Crystal & Space group & Method & Result \\
\hline
Ge1 Mg1 Mn6 Sn5 & P6mm, No. 183 & DFT (PBEsol) & cell volume V 213.7 Å³; number of atoms in the cell 13 \\
MgVO3 & Cmcm & DFT (r2SCAN) & cell volume V 277.2 Å³; number of atoms in the cell 20 \\
triclinic CaSi$_{2}$O$_{5}$ & - & DFT (r2SCAN) & cell volume V 330.2 Å³; number of formula units Z 4; volume per atom 10.32 Å³ \\
As1 Cd2 I1 & I-42d, No. 122 & PET-MAD-S 1.6 (machine-learned potential) & cell volume V 545.7 Å³; number of formula units Z 4; volume per atom 34.11 Å³ \\
half-Heusler yttrium platinum antimonide & - & DFT (r2SCAN) & cell volume V (12 atoms) 285.5 Å³; volume per atom 23.79 Å³ \\
Ni3 Pt5 & I-4m2, No. 119 & MACE-MPA-0 (machine-learned potential) & cell volume V (Z = 2) 225.7 Å³; volume per atom 14.10 Å³ \\
orthorhombic-I hafnium oxide & Pbca, No. 61 & DFT (PBEsol) & cell volume V (Z = 8) 271.3 Å³; volume per atom 11.31 Å³ \\
L12 Cu3Ag & Pm-3m & HSE03 & cell volume V (Z = 1) 54.00 Å³ \\
As4 Ga1 In3 & P-4m2, No. 115 & PET-OMAD-S (machine-learned potential) & cell volume V 214.7 Å³; number of formula units Z 1; volume per atom 26.84 Å³ \\
Co4 Fe1 Ni1 & P3m1, No. 156 & EAM (force field) & cell volume V (Z = 1) 66.94 Å³; volume per atom 11.16 Å³ \\
WMoS2Te2 & P-6m2 & r2SCAN+rVV10 & cell volume V 129.4 Å³; number of formula units Z 1 \\
In2 N5 Sc2 Y1 & C2/m, No. 12 & SevenNet-l3i5 (machine-learned potential) & cell volume V 256.6 Å³; number of atoms in the cell 20; volume per atom 12.83 Å³ \\
Co1 Mo1 Ti1 V1 & F-43m, No. 216 & SCAN & cell volume V 215.1 Å³; number of atoms in the cell 16 \\
Ge1 S4 Sc2 & I-4m2, No. 119 & PET-OMat-S (machine-learned potential) & cell volume V 292.8 Å³; number of formula units Z 2 \\
Ag2BeSiO4 & C222 & DFT (r2SCAN) & cell volume V (Z = 2) 188.0 Å³ \\
Ag2 Li3 Na1 Sb2 & P-4m2, No. 115 & r2SCAN+rVV10 & cell volume V (8 atoms) 150.2 Å³ \\
Ti2PSe2 & R-3m & r2SCAN+rVV10 & cell volume V (hexagonal axes) 287.2 Å³; number of atoms in the cell 15 \\
Hf1 P1 Zn1 & P3, No. 143 & r2SCAN+rVV10 & cell volume V 1233 Å³; number of formula units Z 24 \\
FeTiO3 & Pnc2 & r2SCAN+U & cell volume V (20 atoms) 205.2 Å³ \\
Pd5 Sb1 Zn1 & P4/mmm, No. 123 & DFT (r2SCAN) & cell volume V 115.6 Å³; number of atoms in the cell 7 \\
Li3Pd2Au & P-3m1 & DFT (r2SCAN) & cell volume V 86.16 Å³; number of formula units Z 1; volume per atom 14.36 Å³ \\
C3 Cr1 N3 Nb5 & P3m1, No. 156 & DFT (r2SCAN) & cell volume V (12 atoms) 128.5 Å³; volume per atom 10.71 Å³ \\
Au1 Se4 Sn2 & R-3m, No. 166 & r2SCAN+rVV10 & cell volume V (hexagonal axes, Z = 3) 504.6 Å³; volume per atom 24.03 Å³ \\
Ag3Cu & I4/mmm & optB88-vdW & cell volume V 130.2 Å³; number of formula units Z 2 \\
ScOs2 & P63/mmc & vdW-DF2 & cell volume V (Z = 4) 214.1 Å³ \\
Ag1 Sb3 & R-3m, No. 166 & DFT (PBEsol) & cell volume V (hexagonal axes) 305.9 Å³; number of formula units Z 3 \\
ZnAg3 & Pm-3m & DFT (r2SCAN) & cell volume V (4 atoms) 65.97 Å³ \\
Al2 As2 La1 Rb1 & Pm, No. 6 & PET-OMAD-S (machine-learned potential) & cell volume V (Z = 1) 190.9 Å³ \\
F1 Li3 O1 & Pm-3m, No. 221 & DFT (r2SCAN) & cell volume V 42.95 Å³; number of atoms in the cell 5 \\
Al3 As2 N1 & P-3m1, No. 164 & hybrid DFT (HSE06) & cell volume V 86.86 Å³; number of atoms in the cell 6 \\
Ge4 S3 Sn1 Te2 & I4mm, No. 107 & SevenNet-0 (machine-learned potential) & cell volume V (20 atoms) 513.0 Å³; volume per atom 25.65 Å³ \\
Al1 O6 Sc3 & R3, No. 146 & MACE-MPA-0 (machine-learned potential) & cell volume V (hexagonal axes) 331.8 Å³; number of formula units Z 3 \\